DFT results

r2SCAN+rVV10 with HSE06 band edges predicts that a thallium antisite on the selenium site (TlSe) in TlDySe₂ (R-3m) (in the growth environment that most promotes this defect) (remark: further charges may be stable) has an E_f(q = -3, EF = E_VBM) of 5.84 eV.

r2SCAN with HSE06 band edges predicts that scandium on the magnesium site (ScMg) in MgAl₂O₄ spinel (in the growth environment that most promotes this defect) (remark: further charges may be stable) has an E_f(q = +1, EF = E_VBM) of -4.04 eV.

r2SCAN with HSE06 band edges predicts that Co vacancy in BiCoSe (P213) (in the growth that favours it most) (remark: further charges may be stable) has an E_f(q = +3, EF = E_VBM) of 1.01 eV, an E_f(q = +2, EF = E_VBM) of 0.75 eV, an E_f(q = +1, EF = E_VBM) of 0.65 eV, an E_f(q = 0, EF = E_VBM) of 1.06 eV, an E_f(q = -1, EF = E_VBM) of 1.46 eV and an E_f(q = -2, EF = E_VBM) of 2.44 eV.

r2SCAN with HSE06 band edges gives manganese on the tin site (MnSn) in chalcopyrite ZnSnP₂ (I-42d) (in the growth environment that most promotes this defect) an E_f(q = -1, EF = E_VBM) of 1.79 eV and an E_f(q = -2, EF = E_VBM) of 2.70 eV.

r2SCAN with HSE06 band edges predicts that interstitial O in BaSi4O9 (P321) (in the growth that favours it most) has an E_f(q = +2, EF = E_VBM) of 1.12 eV, an E_f(q = +1, EF = E_VBM) of 2.46 eV, an E_f(q = 0, EF = E_VBM) of 3.18 eV, an E_f(q = -1, EF = E_VBM) of 6.51 eV and an E_f(q = -2, EF = E_VBM) of 11.30 eV.

r2SCAN with HSE06 band edges gives a gallium vacancy (VGa) in AgGaSiS₄ (I-4) (in the growth environment that most promotes this defect) (remark: further charges may be stable) an E_f(q = +1, EF = E_VBM) of 1.61 eV, an E_f(q = -1, EF = E_VBM) of 3.95 eV, an E_f(q = -2, EF = E_VBM) of 5.44 eV and an E_f(q = -3, EF = E_VBM) of 7.53 eV.

r2SCAN with HSE06 band edges predicts that holmium on the strontium site (HoSr) in SrCuInS₃ (P2₁/m) (in the growth environment that most promotes this defect) (remark: further charges may be stable) has an E_f(q = +1, EF = E_VBM) of 0.29 eV, an E_f(q = -1, EF = E_VBM) of 3.43 eV and an E_f(q = -3, EF = E_VBM) of 6.77 eV.

r2SCAN with HSE06 band edges gives interstitial germanium (Geᵢ) in pyrochlore Y₂Ge₂O₇ (in the growth environment that most promotes this defect) (remark: further charges may be stable) an E_f(q = +4, EF = E_VBM) of -6.26 eV and an E_f(q = 0, EF = E_VBM) of 8.01 eV.

r2SCAN with HSE06 band edges predicts that fluorine on the oxygen site (FO) in Ca₂HfZrO₆ (P2₁/c) (4e site at (0.35, 0.04, 0.25), most favorable growth conditions for the defect) (remark: further charges may be stable) has an E_f(q = +1, EF = E_VBM) of -3.94 eV, an E_f(q = 0, EF = E_VBM) of 1.46 eV and an E_f(q = -1, EF = E_VBM) of 7.74 eV.

r2SCAN+rVV10 with HSE06 band edges predicts that sulfur on the selenium site (SSe) in BiSiSe₃ (R-3) (in the growth environment that most promotes this defect) (remark: further charges may be stable) has an E_f(q = 0, EF = E_VBM) of 0.19 eV.

r2SCAN with HSE06 band edges gives In vacancy in Y3InO6 (R-3) (site 3b at 0 0 0.5, in the growth that favours it most) an E_f(q = +3, EF = E_VBM) of 4.58 eV, an E_f(q = +2, EF = E_VBM) of 4.82 eV, an E_f(q = +1, EF = E_VBM) of 5.65 eV, an E_f(q = 0, EF = E_VBM) of 6.59 eV, an E_f(q = -2, EF = E_VBM) of 9.12 eV and an E_f(q = -3, EF = E_VBM) of 11.06 eV.

r2SCAN with HSE06 band edges predicts that interstitial nitrogen (Nᵢ) in ThNF (R-3m) (in the growth environment that most promotes this defect) has an E_f(q = +1, EF = E_VBM) of 2.38 eV, an E_f(q = 0, EF = E_VBM) of 3.31 eV and an E_f(q = -1, EF = E_VBM) of 4.32 eV.

r2SCAN with HSE06 band edges predicts that a lithium vacancy (VLi) in LiTbSe₂ (R-3m) (in the growth environment that most promotes this defect) (remark: further charges may be stable) has an E_f(q = 0, EF = E_VBM) of 1.25 eV and an E_f(q = -1, EF = E_VBM) of 1.28 eV.

r2SCAN with HSE06 band edges predicts that the hydrogen interstitial (Hᵢ) in anatase TiO₂ (I4₁/amd) (in the growth environment that most promotes this defect) has an E_f(q = +1, EF = E_VBM) of -2.29 eV and an E_f(q = 0, EF = E_VBM) of 1.34 eV.

r2SCAN+rVV10 with HSE06 band edges predicts that F on Te's site in CdTe (P6422) (in the growth that favours it most) has an E_f(q = +1, EF = E_VBM) of 0.63 eV, an E_f(q = 0, EF = E_VBM) of 1.54 eV and an E_f(q = -1, EF = E_VBM) of 2.62 eV.

r2SCAN with HSE06 band edges gives O vacancy in Ca2Ge7O16 (P-4b2) (site 8i at 0.0 0.38 0.25, in the growth that favours it most) (remark: further charges may be stable) an E_f(q = +2, EF = E_VBM) of -4.36 eV, an E_f(q = +1, EF = E_VBM) of -1.23 eV and an E_f(q = 0, EF = E_VBM) of 1.22 eV.